Computed values

Calculations on LiBa4W2N7 (space group P2/c) with r2SCAN+rVV10 yield a shear modulus G of 35 GPa and a Young modulus of 91 GPa.
With r2SCAN, we obtain for rock-salt barium selenide a calculated band gap of 2.39 eV. In experiments on BaSe (Fm-3m), the band gap is 3.7 eV.